First-principles data

At the SevenNet-0 (machine-learned potential) level, CeNiSi [No. 194] shows a formation energy from the elements of -0.8 eV/atom. At the HSE level, BaCdOSe [P63mc] (remark: doubtful: it includes the strain energy of another functional's geometry) shows a formation energy from the elements of -1.8 eV/atom.